PdLaGe (I4<sub>1</sub>md, no. 109)
functional: DFT (r2SCAN)
resistivity × MFP, worst axis: 32.7 ×10⁻¹⁶ Ω m²